DFT results

V2Ru4BeAs (space group P4/mmm) / r2SCAN / volume of the conventional unit cell (Z = 1): 102.1 Å³
LiYSSe (space group R3m) / HISS / volume of the conventional unit cell (hexagonal axes): 259.0 Å³ / number of atoms in the cell: 12
half-Heusler ZrCoSb / r2SCAN / volume of the conventional unit cell: 223.2 Å³ / number of atoms in the cell: 12
Au₂AgCu (space group #123) / r²SCAN-L / volume of the conventional unit cell: 65.55 Å³ / number of atoms in the cell: 4